[r2SCAN] intermetallic Rb3KMg2Sn2 (Pm): mean Bader charge (Rb) = 0.69 e, mean Bader charge (K) = 0.74 e, mean Bader charge (Mg) = 1.05 e, mean Bader charge (Sn) = -2.46 e